Ag2Mn(BO3)2 (R-3) by r²SCAN+U → V_zz(Ag) -2.31 ×10²¹ V/m², electric field gradient asymmetry η at the silver nucleus 0.00, V_zz(Mn) 0.32 ×10²¹ V/m², electric field gradient asymmetry η at the manganese nucleus 0.00, magnitude of e²qQ/h at the Mn site 2.54 MHz, highest Mn NQR frequency 0.761 MHz
BaAu2SiSe3S (P1) by r²SCAN+rVV10 → V_zz(S) -10.6 ×10²¹ V/m², electric field gradient asymmetry η at the sulfur nucleus 0.79, magnitude of e²qQ/h at the S site 17.7 MHz, highest S NQR frequency 9.75 MHz
Sc2HfPt2 (P4/mbm) by r2SCAN meta-GGA → V_zz(Sc) -2.99 ×10²¹ V/m², electric field gradient asymmetry η at the scandium nucleus 0.90, magnitude of e²qQ/h at the Sc site 15.9 MHz, highest Sc NQR frequency 3.12 MHz, electric field gradient asymmetry η at the hafnium nucleus 0.00
ScPt12Sn3 (P4/mmm) by r2SCAN meta-GGA → V_zz(Sc) 0.09 ×10²¹ V/m², electric field gradient asymmetry η at the scandium nucleus 0.00, magnitude of e²qQ/h at the Sc site 0.469 MHz, highest Sc NQR frequency 0.100 MHz
YIr2P (I41/amd) by r2SCAN meta-GGA → V_zz(Y) -3.81 ×10²¹ V/m², electric field gradient asymmetry η at the yttrium nucleus 0.67, V_zz(P) -4.43 ×10²¹ V/m², electric field gradient asymmetry η at the phosphorus nucleus 0.12
ScNi4B (P6/mmm) by r2SCAN meta-GGA → V_zz(B) -0.73 ×10²¹ V/m², electric field gradient asymmetry η at the boron nucleus 0.00, magnitude of e²qQ/h at the B site 0.713 MHz, highest B NQR frequency 0.357 MHz
Zr2TiNiPd3As4 (Pm) by r2SCAN meta-GGA → V_zz(Ti) -2.37 ×10²¹ V/m², electric field gradient asymmetry η at the titanium nucleus 0.47, magnitude of e²qQ/h at the Ti site 14.1 MHz, highest Ti NQR frequency 2.96 MHz, V_zz(Ni) -1.76 ×10²¹ V/m², electric field gradient asymmetry η at the nickel nucleus 0.50
Bi2Sn5S8 (P-3m1) by r²SCAN+rVV10 → V_zz(Bi) -0.42 ×10²¹ V/m², electric field gradient asymmetry η at the bismuth nucleus 0.00, magnitude of e²qQ/h at the Bi site 4.28 MHz, highest Bi NQR frequency 0.713 MHz